Calculated properties

HSE06 predicts that Y substituting for Si in a-SiO2 (remark: this method missed its lab check; a learned potential made the glass; HSE06 spreads holes too much in silica) has a standard deviation of the site distribution of vertical levels for the 0 to -1 transition, referenced to the valence band top of 0.34 eV and a standard deviation of the site distribution of vertical levels for the -1 to 0 transition, referenced to the valence band top of 0.28 eV.
HSE06 gives an interstitial C atom in a-SrTiO3 (remark: this method missed its lab check; a learned potential made the glass; only 2 of 6 sites gave a value) a standard deviation of the site distribution of vertical levels for the +2 to +1 transition, referenced to the valence band top of 0.10 eV, a standard deviation of the site distribution of vertical levels for the -3 to -2 transition, referenced to the valence band top of 0.50 eV and a standard deviation of the site distribution of vertical levels for the -3 to -4 transition, referenced to the valence band top of 0.59 eV.
HSE06 predicts that La substituting for Hf in a-Hf2Si2N2O5 (remark: this method missed its lab check in oxides; a learned potential made the glass; only 2 of 6 sites gave a value) has a standard deviation of the site distribution of vertical levels for the -1 to 0 transition, referenced to the valence band top of 0.04 eV.
HSE06 gives Ta substituting for Hf in a-HfSiO4 (remark: this method missed its lab check; a learned potential made the glass) a standard deviation of the site distribution of vertical levels for the 0 to +1 transition, referenced to the valence band top of 0.51 eV and a standard deviation of the site distribution of vertical levels for the -1 to 0 transition, referenced to the valence band top of 1.07 eV.
HSE06 gives an interstitial Cu atom in a-Nb2O5 (remark: this method missed its lab check; a learned potential made the glass; often inside a band) a standard deviation of the site distribution of vertical levels for the +2 to +3 transition, referenced to the valence band top of 0.08 eV.
HSE06 predicts that H on O's site in amorphous ZrO2 (remark: this method missed its lab check; a learned potential made the glass) has a standard deviation of the site distribution of vertical levels for the 0 to +1 transition, referenced to the valence band top of 0.16 eV.
HSE06 gives Mn substituting for Zr in a-Zr2Al2O7 (remark: this method missed its lab check; a learned potential made the glass) a standard deviation of the site distribution of vertical levels for the 0 to -1 transition, referenced to the valence band top of 0.29 eV, a standard deviation of the site distribution of vertical levels for the -1 to -2 transition, referenced to the valence band top of 0.27 eV and a standard deviation of the site distribution of vertical levels for the -2 to -1 transition, referenced to the valence band top of 0.29 eV.
HSE06 predicts that interstitial Cu in amorphous GeO2 (remark: this method missed its lab check; a learned potential made the glass) has a standard deviation of the site distribution of vertical levels for the +2 to +1 transition, referenced to the valence band top of 0.51 eV, a standard deviation of the site distribution of vertical levels for the 0 to -1 transition, referenced to the valence band top of 0.29 eV and a standard deviation of the site distribution of vertical levels for the -1 to 0 transition, referenced to the valence band top of 0.34 eV.
HSE06 gives Mg on Si's site in amorphous Si3N4 (remark: this method missed its lab check in oxides; a learned potential made the glass) a standard deviation of the site distribution of vertical levels for the -1 to -2 transition, referenced to the valence band top of 0.55 eV.
HSE06 gives Ta substituting for Si in a-Si4N2O5 (remark: this method missed its lab check in oxides; a learned potential made the glass; HSE06 spreads holes too much in silica) a standard deviation of the site distribution of vertical levels for the +1 to 0 transition, referenced to the valence band top of 0.35 eV, a standard deviation of the site distribution of vertical levels for the 0 to +1 transition, referenced to the valence band top of 0.32 eV and a standard deviation of the site distribution of vertical levels for the -1 to 0 transition, referenced to the valence band top of 0.92 eV.
HSE06 predicts that Mg substituting for Hf in a-HfO2 (remark: this method missed its lab check; a learned potential made the glass; only 2 of 6 sites gave a value) has a standard deviation of the site distribution of vertical levels for the -2 to -1 transition, referenced to the valence band top of 0.01 eV.
HSE06 gives interstitial O in a-Al2MgO4 (remark: this method missed its lab check; a learned potential made the glass; only 3 of 6 sites gave a value) a standard deviation of the site distribution of vertical levels for the -2 to -1 transition, referenced to the valence band top of 0.07 eV.